{"formula": "Sb2SiO5", "sg": "Cmc21", "xc": "SevenNet-l3i5 (machine-learned potential)", "conventional cell volume (32 atoms) [Å³]": 448.9}
{"formula": "Sc3PtCu2", "sg": "P-3m1", "xc": "r2SCAN", "volume of the unit cell (Z = 2) [Å³]": 206.3}